Simulation summary

## BaCoRuP2 [I-4m2]
r2SCAN results
principal EFG component V_zz at the Ba site: -11.3 ×10²¹ V/m²
asymmetry parameter η of the Ba EFG tensor: 0.00
magnitude of C_Q(Ba): 64.7 MHz
highest nuclear quadrupole resonance frequency of barium: 32.3 MHz
principal EFG component V_zz at the Co site: -1.55 ×10²¹ V/m²
asymmetry parameter η of the Co EFG tensor: 0.00

## MgC20N2F28 [P-1]
r2SCAN+rVV10 results
average Bader volume of Mg: 5.2 Å3
average Bader volume of C: 6.3 Å3
average Bader volume of N: 13.8 Å3
average Bader volume of F: 14.3 Å3

## In6WO12 [R-3], +1.2% uniaxial strain along [0001]
r2SCAN results
a-axis length: 9.499 Å
c-axis lattice parameter: 9.080 Å
crystallographic density D_x: 7.475 g/cc
mean nearest-neighbour distance: 2.022 Å
shortest In–X distance (X in the first shell): 2.073 Å
largest In–ligand distance in the first coordination shell: 2.291 Å
expt.: unstrained In6WO12 (R-3): a = 9.494, c = 8.952 Å

## MgRh2NiC [P4/mmm], -2.4% biaxial strain in the (110) plane
HSE06 results
wavenumber of the lowest-lying optical phonon at the Brillouin zone centre (negative if imaginary): 94.61 cm^-1

## Mn3O2F4 [C2]
r2SCAN+U results
CBM effective mass: 1.60 m_0

## γ-CaP2O6
r2SCAN results
remark: signs depend on the cell's orientation
SHG coefficient d13: -0.09 pm/V
SHG coefficient d11: -0.08 pm/V
SHG coefficient d33: 0.07 pm/V
SHG coefficient d31: 0.06 pm/V
SHG coefficient d12: 0.06 pm/V
SHG coefficient d32: 0.04 pm/V

## LaSb5O12 [R-3m]
r2SCAN results
modulus of rigidity (G): 61.5 GPa
elastic modulus: 152 GPa
Poisson ratio: 0.23
crystallographic density D_x: 6.12 g/cc
modulus of hydrostatic compression: 90.6 GPa
universal anisotropic index: 0.51

## Ag2VO2(AsO4) [P-1], Si_V center
r2SCAN with HSE06 band edges results
trap depth E_c − E_t (+1/0): 2.68 eV
trap depth E_c − E_t (0/-1): 1.59 eV

## MgBe2N2 [P-3m1]
r2SCAN results
magnitude of C_Q(Be): 0.173 MHz
highest nuclear quadrupole resonance frequency of beryllium: 0.087 MHz
principal EFG component V_zz at the N site: 0.61 ×10²¹ V/m²
asymmetry parameter η of the N EFG tensor: 0.00
magnitude of C_Q(N): 0.300 MHz
highest nuclear quadrupole resonance frequency of nitrogen: 0.225 MHz

## SrCu2O2 [I41/amd], V_O center
r2SCAN with HSE06 band edges results
remark: further charges may be stable
zero-phonon transition energy for electron capture by the q = +1 defect: 2.23 eV
reorganisation energy λ for electron capture by a centre of charge +1: 0.45 eV
average phonon energy for electron capture in charge state +1: 28 meV
classical barrier for electron capture by multiphonon emission at a center of charge +1: 1.75 eV
peak photon energy emitted if electron capture by the +1 charge state is radiative: 1.78 eV
photoluminescence linewidth at 300 K for recombination of a conduction-band electron with the defect in charge state +1: 0.38 eV

## ordered Ga0.25Al0.75P [P-43m], P_Al center
r2SCAN with HSE06 band edges results
emission FWHM at 300 K for hole capture in charge state +1: 0.28 eV

## MgMn2Se4 [Fd-3m]
HSE06 results
calculated band gap: 0.0 eV

## SnS2O6F2 [P21/c]
r2SCAN+rVV10 results
bulk/shear modulus ratio: 1.80
longitudinal wave speed c_L: 3.23 km s⁻¹
transverse acoustic velocity: 1.83 km s⁻¹
Debye velocity: 2.03 km s⁻¹
T_D: 250 K
lower limit of lattice thermal conductivity: 0.66 W/(m K)

## KPb2InCl6 [R3]
r2SCAN shifted to the HSE06 gap with spin–orbit coupling results
n_∞: 2.03
high-frequency relative permittivity: 4.10
n(589 nm): 2.13
birefringence Δn at long wavelengths: 0.012
birefringence Δn at 589 nm: 0.004
V-number: 12

## Ba2Pd4Ga3Ge [P-4m2]
r2SCAN results
ε′(633 nm): -11
imaginary permittivity ε″ at 633 nm: 13

## Be2CuInTe4 [I-42m]
SevenNet-l3i5 (machine-learned potential) results
bulk modulus: 46 GPa